Simulation summary

rhombohedral Na2TlInF6 (space group R3)
functional: r2SCAN
energy above the ground-state hull: 42 meV/atom
cohesive energy: 3.90 eV atom⁻¹
calculated density: 5.01 g cm⁻³
DFT+SOC formation energy: -2.685 eV atom⁻¹

monoclinic CsRb3Br8 (space group Cm)
functional: DSH
calculated direct gap E_g,dir: 3.594 eV

trigonal Cs2LiLaI6 (space group P-3m1)
functional: r²SCAN+rVV10
energy above the ground-state hull: 13 meV/atom
cohesive energy: 3.31 eV atom⁻¹
calculated density: 4.46 g cm⁻³
DFT+SOC formation energy: -1.686 eV atom⁻¹
experimental value: Cs2LiLaI6 (elpasolite, Fm-3m): density 4.3 g/cm³ (approximate value, Ce-doped)

monoclinic RbGaCr2O8 (space group C2/m), P_Cr, in equilibrium with the phases into which the crystal would decompose
functional: r²SCAN with HSE06 band edges
formation energy E_f of the defect with charge +1 for a Fermi level at the top of the valence band: 1.71 eV
formation energy E_f of the defect with charge 0 for a Fermi level at the top of the valence band: 1.48 eV
formation energy E_f of the defect with charge -1 for a Fermi level at the top of the valence band: 3.03 eV

orthorhombic CuMgVO4 (space group Cmcm)
functional: r²SCAN with spin–orbit coupling
remark: The undoped crystal's own electrons and holes change the coefficient by 10 μV/K or more up to 10¹⁸ per cm³ at 900 K, and the second set's often at heavier doping and lower temperature too. Those values hang on the gap, and on giving electrons and holes the same relaxation time. r2SCAN usually makes a gap too narrow. HSE06 gives these bands a gap of 2.62 eV
S_undoped(600 K): 373 μV/K
S_undoped(900 K): 255 μV/K

cubic In2O3, Vac_In-W_In associate
functional: r2SCAN
remark: the host may rearrange around W_In–v_In(+3)
metastable E(3+/2+) - E_VBM: 0.58 eV

PtTe2 on SiGe(110)
functional: r²SCAN with HSE06 band edges
remark: this method failed its lab check
n-type barrier height: 0.81 eV
p-type barrier height: 0.23 eV

TiCo3Ir2Al2 (space group P-4m2)
functional: r2SCAN
average Bader volume of Ti: 8.6 Å3
average Bader volume of Co: 12.3 Å3
average Bader volume of Ir: 23.9 Å3
average Bader volume of Al: 5.1 Å3

orthorhombic SrGa4S7 (space group Pmn21), at 600 K
functional: r2SCAN
median heat-carrier MFP: 9.3 nm
median heat-carrier speed: 1.7 km s⁻¹
median phonon scattering time for heat-carrying modes: 4.3 ps

rhombohedral LaYSbTe (space group R3m)
functional: r²SCAN+rVV10
Drude plasma frequency: 4.07 eV
root mean square (RMS) electron velocity on the Fermi surface: 6.96 ×10⁵ m/s
ρλ: 21.3 ×10⁻¹⁶ Ω m²
minimum plasma energy ħω_p: 4.01 eV
Drude plasma energy (maximum over directions): 4.19 eV
ρ × λ (best axis): 20.0 ×10⁻¹⁶ Ω m²

cubic Pr3Sn (space group Pm-3m)
functional: r2SCAN
lightness in the CIE L*a*b* color space: 81
color coordinate a*: 4
b* coordinate in CIELAB colour space: 7
C* (CIELAB color): 8

rhombohedral V2AlC (space group R3m)
functional: vdW-DF-cx
DOS within ~0.2 eV of E_F: 0.535 states/eV per atom
average v_F: 3.220 10⁵ m/s